DFT results

DFT (r2SCAN) predicts that SrYPt2 [Pmn21] has a perceptual lightness L* of 74, a CIELAB a* of 5, a b* coordinate in CIELAB colour space of 1 and a metric chroma C*$_{ab}$ of 5. DFT (r2SCAN) predicts that orthorhombic ordered In$_{0.25}$Al$_{0.75}$P$_{0.75}$Sb$_{0.25}$ [Pmm2] (remark: without LO-TO splitting) has a highest optical phonon frequency at Γ of 428 cm^-1. DFT (r2SCAN) gives tetragonal YAu$_2$Si$_2$ [I4/mmm] a total e–ph coupling constant of 0.39, a proportion of the total e-ph coupling strength λ carried by the three lowest-lying branches of 27 %, a superconducting T$_c$ of 0.17 K, a T$_c$^aniso of 0.19 K, a McMillan superconducting critical temperature of 0.20 K and a Tc (Allen-Dynes) of 0.20 K. r²SCAN+rVV10 predicts that P41212 SiO2(100) on F-43m AlAs(110) has a shortest distance across the interface of 1.73 Å. r²SCAN+U predicts that monoclinic bismuth iron chromium oxide (Bi$_2$FeCrO$_6$) [Pc] has a maximum local moment m$_{max}$ of 3.93 Bohr magnetons, a magnetization of 0.00 T and an energy of the lowest non-ferromagnetic order relative to the ferromagnetic state of -85 meV per magnetic atom. DFT-PBEsol predicts that CaNbP2 [R-3m] has a mean ρ$_0$ × λ over crystal directions of 14.44 10⁻¹⁶ Ω m², a bulk resistivity × MFP, basal plane of 11.55 10⁻¹⁶ Ω m², a ρ$_{0λ}$ along c of 28.81 10⁻¹⁶ Ω m², a Poisson's ratio ν$_H$ in the Hill approximation of 0.248, a longitudinal sound velocity v$_l$ (polycrystalline) of 6.549 km/s and a polycrystalline shear wave velocity of 3.788 km/s. r²SCAN+rVV10 gives triclinic ordered Mg$_{0.5}$Cd$_{0.5}$As$_4$ [P$\bar{1}$] a ρ$_{calc}$ of 5.18 g/cm³, a decomposition energy ΔE$_d$ (compound minus competing phases) of 6 meV/atom and an E$_{coh}$ of 2.95 eV/atom. DFT-PBEsol gives TbY2AuZn2 [P-3m1] a heat of formation of -0.5 eV/atom.